1. Sr<sub>5</sub>GdMg<sub>6</sub>O<sub>12</sub> in P2<sub>1</sub>/m: r²SCAN mass density 4.91 g/cm^3, E<sub>hull</sub> (compound itself excluded from the hull) 133 meV atom⁻¹, cohesion energy 5.25 eV/atom
2. K<sub>4</sub>Na<sub>2</sub>SbBi in P-6m2, uniaxial [1-100] strain of -3.6%, laterally clamped: GW (G₀W₀@HSE06) theoretical band gap E<sub>g</sub> 0.91 eV